First-principles data

r²SCAN run on Y4N2Te3 [C2/m, #12] finished: unit cell volume = 474.0 Å³, number of formula units Z = 2
HSE06 run on ZnSnGeO5 [C2/c] finished: unit cell volume = 415.7 Å³, number of atoms in the cell = 32, volume per atom = 12.99 Å³
MACE-MPA-0+D3(BJ) (machine-learned potential) run on BiNbO4 [P-1] finished: unit cell volume = 330.4 Å³, number of atoms in the cell = 24
r2SCAN+D3(BJ) run on rock-salt MgSe [Fm-3m] finished: unit cell volume = 159.7 Å³, number of formula units Z = 4, volume per atom = 19.97 Å³
r²SCAN run on NiPt2Fe3 [P4/mmm, #123] finished: unit cell volume (6 atoms) = 78.45 Å³, volume per atom = 13.07 Å³
PBEsol run on IrTiO3 [R-3m, #166] finished: unit cell volume (hexagonal axes, Z = 3) = 164.6 Å³
r2SCANh run on Co3Nb [P6_3mc, #186] finished: unit cell volume (Z = 6) = 307.4 Å³, volume per atom = 12.81 Å³
r²SCAN run on MgPrSi2 [I4_1/amd, #141] finished: unit cell volume = 675.8 Å³, number of atoms in the cell = 32
PET-MAD-S 1.6 (machine-learned potential) run on VTaC [P3m1, #156] finished: unit cell volume (Z = 1) = 37.11 Å³
r²SCAN run on Mo4B [P4/mmm] finished: unit cell volume (5 atoms) = 71.10 Å³
PET-OMat-S (machine-learned potential) run on PbInPtLi [F-43m, #216] finished: unit cell volume (Z = 4) = 319.4 Å³
r2SCAN+rVV10 run on antimony arsenide [R-3m, #166] finished: unit cell volume (hexagonal axes, Z = 6) = 313.6 Å³
r²SCAN run on potassium dititanate [C2/m, #12] finished: unit cell volume (18 atoms) = 280.4 Å³, volume per atom = 15.58 Å³
r²SCAN run on Y7Al24NbO48 [P1] finished: unit cell volume = 849.6 Å³, number of atoms in the cell = 80, volume per atom = 10.62 Å³
r²SCAN run on Ga4Rh4Zr3HfMg4 [P-43m, #215] finished: unit cell volume = 270.4 Å³, number of atoms in the cell = 16, volume per atom = 16.90 Å³
PBEsol run on TiZrGe2Si2 [F222, #22] finished: unit cell volume = 380.1 Å³, number of formula units Z = 4, volume per atom = 15.84 Å³
PBE run on Ga4Sr [Fmmm, #69] finished: unit cell volume = 441.3 Å³, number of formula units Z = 4
PET-OMAD-S+D3(BJ) (machine-learned potential) run on Ge3C5 [Cm, #8] finished: unit cell volume (16 atoms) = 161.9 Å³, volume per atom = 10.12 Å³
SevenNet-0 (machine-learned potential) run on cubic YOH [F-43m, #216] finished: unit cell volume (12 atoms) = 149.5 Å³
r²SCAN run on CdZn2Pd6V3 [Cmmm, #65] finished: unit cell volume (Z = 2) = 346.2 Å³
MACE-MPA-0 (machine-learned potential) run on AlPt2La2 [Immm, #71] finished: unit cell volume = 233.6 Å³, number of formula units Z = 2, volume per atom = 23.36 Å³
r2SCAN+rVV10 run on Sc2AsTe [R-3m, #166] finished: unit cell volume (hexagonal axes, 12 atoms) = 272.4 Å³, volume per atom = 22.70 Å³
PBEsol run on Pt3Mg2Si [R-3m, #166] finished: unit cell volume (hexagonal axes) = 286.9 Å³, number of atoms in the cell = 18
PBE+U run on NiCoSr3O6 [R-3c, #167] finished: unit cell volume (hexagonal axes) = 865.3 Å³, number of formula units Z = 6
GFN1-xTB (tight binding) run on VMoW2S8 [Pmm2, #25] finished: unit cell volume = 200.2 Å³, number of atoms in the cell = 12
MACE-MPA-0 (machine-learned potential) run on AuScO2 [P63/mmc] finished: unit cell volume (Z = 2) = 114.0 Å³
r²SCAN run on AlFe47Ge16 [I4/mmm, #139] finished: unit cell volume (128 atoms) = 1580 Å³, volume per atom = 12.34 Å³
r²SCAN run on ZnZr3 [Pm-3m, #221] finished: unit cell volume = 81.92 Å³, number of atoms in the cell = 4
SevenNet-0 (machine-learned potential) run on Ni6CrW [Pmm2, #25] finished: unit cell volume (Z = 1) = 91.98 Å³
PBEsol run on GaMn4Si3 [R3, #146] finished: unit cell volume (hexagonal axes) = 281.2 Å³, number of atoms in the cell = 24
vdW-DF-cx run on Fe2Ge3 [P-4c2, #116] finished: unit cell volume (Z = 4) = 266.0 Å³
HSE06 run on Zn2Au2Pd [R-3m, #166] finished: unit cell volume (hexagonal axes) = 234.6 Å³, number of formula units Z = 3